Calculated properties

Sr2TiGeO6 (space group P4/mmm) by r2SCAN+rVV10 => formation energy from the elements -3.04 eV per atom
PuNi4 (space group C2/m) by r2SCAN => formation energy from the elements -0.23 eV per atom
Ni3Ge0.5Fe0.5 (space group Pm-3m), random substitutional alloy by r2SCAN => formation energy from the elements -0.17 eV per atom
KZnP (space group P-6m2) by r2SCAN+rVV10 => formation energy from the elements -0.57 eV per atom
In6GaSb7 (space group R3) by PBEsol => formation energy from the elements -0.08 eV per atom
Ge4SeSTe2 (space group Pm), 1 + 1 superlattice by PBEsol (remark: doubtful: it includes the strain energy of another functional's geometry) => formation energy from the elements -0.10 eV per atom
CrNiP (space group P-62m) by r2SCAN => formation energy from the elements -0.59 eV per atom
PrPt2 (space group Fd-3m) by RPBE => formation energy from the elements -1.00 eV per atom
TlAgSe (space group P4/nmm) by PET-MAD-S 1.6 (machine-learned potential) => formation energy from the elements -0.33 eV per atom [expt.: TlAgSe (phase not stated): formation enthalpy = -74.3 kJ/mol (298 K, EMF)]
Rb2Cs2ThO4 (space group C2/m) by SevenNet-l3i5 (machine-learned potential) => formation energy from the elements -2.01 eV per atom
Ta6NiAs2 (space group P-62m) by r2SCAN (remark: doubtful: it includes the strain energy of another functional's geometry) => formation energy from the elements -0.30 eV per atom
Np2AsON (space group P3m1) by r2SCAN => formation energy from the elements -2.13 eV per atom
Ce8BiTh3O24 (space group P2/m) by r2SCAN => formation energy from the elements -3.59 eV per atom
wurtzite-stannite Cu2MgSiS4 by revTPSS => formation energy from the elements -0.66 eV per atom
B7As2Sb5 (space group R3m) by HSE06 => formation energy from the elements 0.23 eV per atom
InAlPSb (space group R3m) by MS2 (remark: doubtful: it includes the strain energy of another functional's geometry) => formation energy from the elements -0.22 eV per atom
ordered Hf1.5Zr0.5Mn (space group P4/mmm) by r2SCAN => formation energy from the elements 0.01 eV per atom
MoNi2Zn (space group P4/mmm) by r2SCAN => formation energy from the elements -0.13 eV per atom
Ta2CuAl (space group I4/mmm) by HSE06 => formation energy from the elements -0.11 eV per atom
Ce2PdGa12 (space group P4/nbm) by r2SCAN => formation energy from the elements -0.47 eV per atom
SnO1.875Te0.125 (space group P42/mnm), random substitutional alloy by r2SCAN (remark: The cell didn't keep the structure that is given, since its atoms moved up to 2.2 Å from their sites, so its values are those of a distorted form; The semilocal gap was 1.58 eV narrower at other k-points than at the end members' valleys, so the gap is too wide by about that) => formation energy from the elements -1.56 eV per atom
ordered Cs0.25Rb0.75CN (space group Fmm2) by PBEsol => formation energy from the elements -0.22 eV per atom
Sr2CeTi2O7 (space group I4/mmm) by r2SCAN+U => formation energy from the elements -3.42 eV per atom
Sc3In2GaN6 (space group P3m1) by vdW-DF-C09 (remark: doubtful: it includes the strain energy of another functional's geometry) => formation energy from the elements -1.20 eV per atom